{"formula": "CdAl4Sb4S", "sg": "R3m", "case": "antimony vacancy defect (Vac(Sb)), 3a (0, 0, 0.95)", "xc": "r2SCAN+rVV10 with HSE06 band edges", "remark": "further charges may be stable", "(1-/1+) thermodynamic transition level above the valence band edge [eV]": 0.55, "(1-/1+) thermodynamic transition level below the conduction band edge [eV]": 0.79}